Simulation summary

According to r²SCAN, Mg2Ag3Zn2 (C2/m) has an elastic stiffness constant C11 of 110 GPa, an elastic stiffness constant C12 of 71.3 GPa, an elastic stiffness constant C13 of 51.5 GPa, an elastic stiffness constant C22 of 92.3 GPa, an elastic stiffness constant C23 of 82.7 GPa and an elastic stiffness constant C33 of 111 GPa.